{"compound": "Cs1 F6 H1 Ir1", "space_group": "P1", "method": "r²SCAN", "H quadrupolar coupling constant C_Q (absolute value) [MHz]": 0.074, "highest zero-field quadrupole resonance frequency of the H nuclei [MHz]": 0.057}
{"compound": "Pd2 Sc7 Te2", "space_group": "Imm2", "method": "HSE06", "near-Fermi-level density of states (DOS, window half-width ≈ 0.4 eV) [states/eV per atom]": 0.627}
{"compound": "C1 Ru7", "space_group": "P3̄m1", "method": "r²SCAN", "theoretical density [g/cm^3]": 11.82, "E_hull (compound itself excluded from the hull) [meV per atom]": 146, "cohesive energy [eV atom⁻¹]": 6.32, "DOS at the Fermi level [per eV per atom]": 0.72}
{"compound": "Mg4 Rh5 W1", "space_group": "P4/mmm", "method": "r²SCAN", "elastic stiffness constant C11 [GPa]": 197, "elastic stiffness constant C12 [GPa]": 103, "elastic stiffness constant C13 [GPa]": 127, "elastic stiffness constant C33 [GPa]": 194, "elastic stiffness constant C44 [GPa]": 95.8, "elastic stiffness constant C66 [GPa]": 90.9}
{"compound": "Ti₁.₂₅Mn₃.₇₅Ge₃", "space_group": "P6₃/mcm", "system": "random mixed crystal", "method": "r²SCAN", "average magnitude of the local Mn spin moment (atomic spheres) [μ_B]": 3.35, "average magnitude of the local Ti spin moment (atomic spheres) [μ_B]": 0.37, "average magnitude of the local Ge spin moment (atomic spheres) [μ_B]": 0.11}
{"compound": "Ag2 Au4 Sr1", "space_group": "I4/mmm", "method": "r²SCAN", "worst-axis resistivity scaling figure of merit ρ_0 × λ [×10⁻¹⁶ Ω m²]": 15.9}
{"compound": "Rb3La3US8", "space_group": "R-3m", "method": "HSE06", "calculated electronic band gap [eV]": 2.62}
{"compound": "Y2NiSb", "space_group": "Amm2", "method": "r²SCAN", "E_form [eV atom⁻¹]": -0.80}